CaPd2Si (space group #166) by r²SCAN → unit cell volume (hexagonal axes) 232.6 Å³, number of formula units Z 3, volume per atom 19.38 Å³
TaBO4 (space group I41/amd) by GGA-PBEsol → unit cell volume 211.9 Å³, number of atoms in the cell 24
C15 HoIr2 by GGA-PBE → unit cell volume (Z = 8) 431.8 Å³
Ga2AlAsSb2 (space group Imm2) by MACE-MPA-0 (machine-learned potential) → unit cell volume (12 atoms) 331.0 Å³